DFT results

According to r2SCAN+U+rVV10, GdCuO2 (R-3m, rhombohedral) has a conventional cell volume (hexagonal axes) of 190.7 Å³ and a number of formula units Z of 3.
At the r2SCAN+rVV10 level, AuNbSbTe4 (Cc, monoclinic) shows a conventional cell volume (Z = 8) of 1644 Å³.